Calculated properties

[GGA-PBEsol] LaCr₂Th₂N₆ (I4/mmm, #139): unit-cell volume (Z = 2) = 280.5 Å³
[GGA-PBEsol] CuAsTe (Pmn2₁, #31): unit-cell volume = 123.3 Å³, number of formula units Z = 2, volume per atom = 20.55 Å³
[r2SCAN+U] MnGa₂O₄ (I4̄, #82): unit-cell volume (14 atoms) = 190.1 Å³
[vdW-DF-cx] 3R-TaS2 (R3m): unit-cell volume (hexagonal axes, 9 atoms) = 171.0 Å³
[GGA-PBE] wurtzite InN: unit-cell volume = 63.87 Å³, number of atoms in the cell = 4, volume per atom = 15.97 Å³
[HSE06] Cd₃Hg₂SeTe₄ (R3m, #160): unit-cell volume (hexagonal axes) = 1022 Å³, number of formula units Z = 3, volume per atom = 34.06 Å³
[r²SCAN] GdTaB₄ (Pbam, #55): unit-cell volume = 265.9 Å³, number of formula units Z = 4, volume per atom = 11.08 Å³
[r²SCAN] Pd₆Ge₂Si (P6̄, #174): unit-cell volume (Z = 1) = 133.6 Å³, volume per atom = 14.85 Å³
[rigid-ion Morse (force field)] Ba₃GeO₅ (I4/mcm, #140): unit-cell volume (Z = 4) = 635.0 Å³, volume per atom = 17.64 Å³
[r2SCAN+U+rVV10] alpha-CoI₂ (P3̄m1, #164): unit-cell volume = 93.84 Å³, number of atoms in the cell = 3
[r²SCAN] SrBeSi₂N₄ (P6̄2c, #190): unit-cell volume (Z = 2) = 192.8 Å³
[GGA-PBEsol] Ru₂PdPtO₈ (Immm, #71): unit-cell volume (Z = 2) = 253.1 Å³
[r²SCAN] Rb2SSe2 (Cmc21): unit-cell volume = 679.0 Å³, number of formula units Z = 4, volume per atom = 33.95 Å³
[SevenNet-0 (machine-learned potential)] K2TiF6 (P-3m1): unit-cell volume = 140.5 Å³, number of formula units Z = 1
[r2SCAN+D3(BJ)] In2SeS (P21/m): unit-cell volume (8 atoms) = 225.4 Å³, volume per atom = 28.17 Å³
[LDA] Rb₂Li₂ZrTe₄ (C222, #21): unit-cell volume (Z = 2) = 588.0 Å³